Simulation summary

γ-P₃N₅, conduction-band electrons / HSE06 with spin–orbit coupling / Seebeck coefficient S at T = 600 K and doping concentration 1e+18 cm⁻³ -671 μV/K / Seebeck coefficient S at T = 600 K and doping concentration 1e+19 cm⁻³ -473 μV/K / Seebeck coefficient S at T = 600 K and doping concentration 1e+20 cm⁻³ -276 μV/K / Seebeck coefficient S at T = 600 K and doping concentration 1e+21 cm⁻³ -96 μV/K
cubic TiIrZnAl (space group F4̄3m, No. 216), conduction-band electrons / HSE06 with spin–orbit coupling / Seebeck coefficient S at T = 600 K and doping concentration 1e+18 cm⁻³ -540 μV/K / Seebeck coefficient S at T = 600 K and doping concentration 1e+19 cm⁻³ -529 μV/K / Seebeck coefficient S at T = 600 K and doping concentration 1e+20 cm⁻³ -335 μV/K / Seebeck coefficient S at T = 600 K and doping concentration 1e+21 cm⁻³ -156 μV/K
orthorhombic Cd₂ZnSe₃ (space group Imm2, No. 44), positive charge carriers (holes) / HSE06 with spin–orbit coupling / Seebeck coefficient S at T = 600 K and doping concentration 1e+18 cm⁻³ 597 μV/K / Seebeck coefficient S at T = 600 K and doping concentration 1e+19 cm⁻³ 401 μV/K / Seebeck coefficient S at T = 600 K and doping concentration 1e+20 cm⁻³ 217 μV/K / Seebeck coefficient S at T = 600 K and doping concentration 1e+21 cm⁻³ 88 μV/K
tetragonal AgZn₂InTe₄ (space group I4̄2m, No. 121), positive charge carriers (holes) / r²SCAN with spin–orbit coupling (remark: The undoped crystal's own electrons and holes change the coefficient by 10 μV/K or more up to 10¹⁸ per cm³ at 900 K, and the second set's often at heavier doping and lower temperature too. Those values hang on the gap, and on giving electrons and holes the same relaxation time. r2SCAN usually makes a gap too narrow. HSE06 gives these bands a gap of 1.28 eV) / Seebeck coefficient S at T = 600 K and doping concentration 1e+18 cm⁻³ 551 μV/K / Seebeck coefficient S at T = 600 K and doping concentration 1e+19 cm⁻³ 357 μV/K / Seebeck coefficient S at T = 600 K and doping concentration 1e+20 cm⁻³ 180 μV/K / Seebeck coefficient S at T = 600 K and doping concentration 1e+21 cm⁻³ 64 μV/K
BaAg2SnSe4 (space group I222), holes / r²SCAN with spin–orbit coupling (remark: The undoped crystal's own electrons and holes change the coefficient by 10 μV/K or more up to 10¹⁸ per cm³ at 600 K and up to 10¹⁹ at 900 K, and the second set's often at heavier doping and lower temperature too. Those values hang on the gap, and on giving electrons and holes the same relaxation time. r2SCAN usually makes a gap too narrow. HSE06 gives these bands a gap of 0.88 eV) / Seebeck coefficient S at T = 600 K and doping concentration 1e+18 cm⁻³ 385 μV/K / Seebeck coefficient S at T = 600 K and doping concentration 1e+19 cm⁻³ 271 μV/K / Seebeck coefficient S at T = 600 K and doping concentration 1e+20 cm⁻³ 108 μV/K
triclinic Mg₂B₂O₅, positive charge carriers (holes) / r²SCAN with spin–orbit coupling (remark: The holes are so heavy that they may hop rather than move in bands, which the calculation assumes) / Seebeck coefficient S at T = 600 K and doping concentration 1e+18 cm⁻³ 792 μV/K / Seebeck coefficient S at T = 600 K and doping concentration 1e+19 cm⁻³ 594 μV/K / Seebeck coefficient S at T = 600 K and doping concentration 1e+20 cm⁻³ 395 μV/K / Seebeck coefficient S at T = 600 K and doping concentration 1e+21 cm⁻³ 195 μV/K
rhombohedral BiSb₃Te₆ (space group R3̄m, No. 166), conduction-band electrons / r²SCAN with spin–orbit coupling (remark: The undoped crystal's own electrons and holes change the coefficient by 10 μV/K or more up to 10¹⁹ per cm³ at 300 K, up to 10¹⁹ at 600 K and up to 10²⁰ at 900 K, and the second set's often at heavier doping and lower temperature too. Those values, of which some even have their sign reversed, hang on the gap, and on giving electrons and holes the same relaxation time. r2SCAN usually makes a gap too narrow. HSE06 gives these bands a gap of 0.14 eV) / Seebeck coefficient S at T = 600 K and doping concentration 1e+18 cm⁻³ 50 μV/K / Seebeck coefficient S at T = 600 K and doping concentration 1e+19 cm⁻³ -29 μV/K / Seebeck coefficient S at T = 600 K and doping concentration 1e+20 cm⁻³ -98 μV/K / Seebeck coefficient S at T = 600 K and doping concentration 1e+21 cm⁻³ -61 μV/K
tetragonal LaAgOS (space group P4/nmm, No. 129), conduction-band electrons / HSE06 with spin–orbit coupling / Seebeck coefficient S at T = 600 K and doping concentration 1e+18 cm⁻³ -459 μV/K / Seebeck coefficient S at T = 600 K and doping concentration 1e+19 cm⁻³ -265 μV/K / Seebeck coefficient S at T = 600 K and doping concentration 1e+20 cm⁻³ -103 μV/K
rhombohedral MgSnTe₂ (space group R3̄m, No. 166), conduction-band electrons / r²SCAN with spin–orbit coupling (remark: The undoped crystal's own electrons and holes change the coefficient by 10 μV/K or more up to 10²⁰ per cm³ at 300 K, up to 10²⁰ at 600 K and up to 10²⁰ at 900 K, and the second set's often at heavier doping and lower temperature too. Those values hang on the overlap, and on giving electrons and holes the same relaxation time. r2SCAN can close a real gap. HSE06 gives these bands no gap) / Seebeck coefficient S at T = 600 K and doping concentration 1e+18 cm⁻³ -95 μV/K / Seebeck coefficient S at T = 600 K and doping concentration 1e+19 cm⁻³ -106 μV/K / Seebeck coefficient S at T = 600 K and doping concentration 1e+20 cm⁻³ -144 μV/K / Seebeck coefficient S at T = 600 K and doping concentration 1e+21 cm⁻³ -65 μV/K
tetragonal ordered AgIn₀.₅Al₀.₅Se₂ (space group I4̄, No. 82), conduction-band electrons / HSE06 with spin–orbit coupling / Seebeck coefficient S at T = 600 K and doping concentration 1e+18 cm⁻³ -338 μV/K / Seebeck coefficient S at T = 600 K and doping concentration 1e+19 cm⁻³ -158 μV/K / Seebeck coefficient S at T = 600 K and doping concentration 1e+20 cm⁻³ -49 μV/K
pyrite-type SiP2 (space group Pa-3), electrons / r²SCAN with spin–orbit coupling (remark: The undoped crystal's own electrons and holes change the coefficient by 10 μV/K or more up to 10²¹ per cm³ at 300 K, up to 10²¹ at 600 K and up to 10²¹ at 900 K, and the second set's often at heavier doping and lower temperature too. Those values, of which some even have their sign reversed, hang on the overlap, and on giving electrons and holes the same relaxation time. r2SCAN can close a real gap. HSE06 gives these bands no gap) / Seebeck coefficient S at T = 600 K and doping concentration 1e+18 cm⁻³ 13 μV/K / Seebeck coefficient S at T = 600 K and doping concentration 1e+19 cm⁻³ 13 μV/K / Seebeck coefficient S at T = 600 K and doping concentration 1e+20 cm⁻³ 13 μV/K / Seebeck coefficient S at T = 600 K and doping concentration 1e+21 cm⁻³ -4 μV/K
tetragonal SrAu₂F₈ (space group I422, No. 97), conduction-band electrons / r²SCAN with spin–orbit coupling / Seebeck coefficient S at T = 600 K and doping concentration 1e+18 cm⁻³ -785 μV/K / Seebeck coefficient S at T = 600 K and doping concentration 1e+19 cm⁻³ -587 μV/K / Seebeck coefficient S at T = 600 K and doping concentration 1e+20 cm⁻³ -389 μV/K / Seebeck coefficient S at T = 600 K and doping concentration 1e+21 cm⁻³ -194 μV/K